Simulation summary

* Ga2AlCrO6 [R3], at 300 K: r2SCAN+U lattice heat conductivity 16 W/(m K), isotope-pure lattice thermal conductivity (LTC) 16 W/(m K), κ_ph with boundary scattering for 100 nm grains 8.3 W/(m K), lattice thermal diffusivity α_L 5.0 mm²/s, volumetric heat capacity at constant volume 3.12 MJ/(m³ K), anharmonic linewidth/frequency (heat-capacity-weighted, %) 1.3
* Li₃NbO₄ [P2/c, monoclinic], Ti_Nb: HSE06 (remark: further charges may be stable) ε(+1/−1) − E_v 1.25 eV, E_c − ε(+1/−1) 4.23 eV
* WN (0001) on top of YScO₃ (110): r2SCAN+rVV10 shortest interatomic distance across the interface 1.84 Å, interface dipole 3.34 eV
* Ba3SiO5 [I4/mcm], N on O's site, site 16l at 0.13 0.63 0.34, in the growth that favours it most: r2SCAN with HSE06 band edges charge-state +1 formation energy (E_F at the VB maximum) 2.05 eV, charge-state 0 formation energy (E_F at the VB maximum) 1.69 eV, charge-state -1 formation energy (E_F at the VB maximum) 3.19 eV
* C15 NbCr2 [Fd-3m], Pb substituting for Nb, 1 in 8: PBEsol energy of substitution 1.48 eV
* Eu2RhSbO7 [Imma]: r2SCAN Eu 5d electron count per atom (filled states) 1.0, europium 5d band centre (filled states only, Fermi level at zero) -4.22 eV, Eu 4f electron count per atom (filled states) 6.3, europium 4f band centre (filled states only, Fermi level at zero) -1.19 eV, Rh 4d electron count per atom (filled states) 7.2, rhodium 4d band centre (filled states only, Fermi level at zero) -2.62 eV
* Nb2Fe5AlB2 [P4/mbm]: r2SCAN formation enthalpy -0.24 eV/atom
* monoclinic HfO₂ [P2₁/c, monoclinic], Fᵢ-Al_Hf complex: r2SCAN (remark: Al_Hf–F_i(0) can rearrange into a lower defect; Al_Hf–F_i can rearrange into a lower defect; the host may rearrange around F_i(0); F_i can rearrange into a lower defect) binding energy for Al_Hf⁰ + Fᵢ⁰ ⇌ (Al_Hf-Fᵢ)⁰ (energy cost of separating the pair) 1.72 eV
* Cu6TaNbTe8 [F-43m], (310) surface: r2SCAN γ_surf 0.53 J m-2
* SnSiO₄ [I-4, tetragonal], biaxially strained by +1.5% in the (001) plane: GAM ΔE vs. the undeformed cell 0.347 meV per atom, ⟨σ_∥⟩ (tension positive) 0.455 GPa
* AgPtO₃ [Fd-3m, cubic]: r2SCAN Ag 4d electron count per atom (filled states) 9.7, silver 4d band centre (filled states only, Fermi level at zero) -2.43 eV, Pt 5d electron count per atom (filled states) 7.4, platinum 5d band centre (filled states only, Fermi level at zero) -4.28 eV, O 2p electron count per atom (filled states) 4.8, oxygen 2p band centre (filled states only, Fermi level at zero) -3.90 eV
* HfTi₂In [P4/mmm, tetragonal]: LDA density of states N(E) averaged over approximately E_F ± 0.2 eV 0.939 states/eV per atom